DFT (r2SCAN) run on Gd6MnPo2 (P-62m) finished: conventional cell volume = 270.4 Å³, number of formula units Z = 1, volume per atom = 30.04 Å³
MACE-MPA-0 (machine-learned potential) run on CsKMnCl4Br2 (I-4m2) finished: conventional cell volume = 571.2 Å³, number of atoms in the cell = 18, volume per atom = 31.74 Å³
DFT-PBEsol run on zinc-blende SZn (F-43m, cubic) finished: conventional cell volume = 153.7 Å³, number of atoms in the cell = 8
MS-PBEl run on Al2CuNiPt2Ti2 (P-4m2, tetragonal) finished: conventional cell volume (Z = 1) = 113.0 Å³, volume per atom = 14.12 Å³
DFT (r2SCAN) run on YCoAl2 (Cmcm) finished: conventional cell volume (16 atoms) = 282.4 Å³, volume per atom = 17.65 Å³
DFT (r2SCAN) run on In3PtRh2 (P-3m1, trigonal) finished: conventional cell volume = 202.4 Å³, number of formula units Z = 2, volume per atom = 16.87 Å³
r²SCAN+rVV10 run on HoLuS3 (R3c, rhombohedral) finished: conventional cell volume (hexagonal axes, 30 atoms) = 722.7 Å³
SevenNet-0 (machine-learned potential) run on BaCa4O5 (C2/m, monoclinic) finished: conventional cell volume = 315.1 Å³, number of formula units Z = 2
DFT (r2SCAN) run on BrI2PbTl (Pmmm, orthorhombic) finished: conventional cell volume = 215.4 Å³, number of atoms in the cell = 5, volume per atom = 43.09 Å³
DFT-PBEsol run on Cd3S4Zn (P-4m2, tetragonal) finished: conventional cell volume = 186.5 Å³, number of formula units Z = 1
MACE-MPA-0 (machine-learned potential) run on Ba4GeMg4Si3 (Pm, monoclinic) finished: conventional cell volume = 340.0 Å³, number of formula units Z = 1, volume per atom = 28.34 Å³
DFT (r2SCAN) run on O7Ti2Tl2 (C2/m, monoclinic) finished: conventional cell volume = 321.2 Å³, number of formula units Z = 2
DFT (r2SCAN) run on Ni3PtY4 (P4/mmm, tetragonal) finished: conventional cell volume = 157.6 Å³, number of formula units Z = 1
DFT (r2SCAN) run on AsNdOZn (R-3m, rhombohedral) finished: conventional cell volume (hexagonal axes, Z = 6) = 450.0 Å³
DFT (r2SCAN) run on AlInNSb (P222_1, orthorhombic) (remark: doubtful: it relaxed to a cell whose proportions differ from the given one's by over 8%) finished: conventional cell volume (Z = 2) = 166.6 Å³
PET-MAD-S 1.6+D3(BJ) (machine-learned potential) run on CuAu-type GaInP2 finished: conventional cell volume = 90.17 Å³, number of formula units Z = 1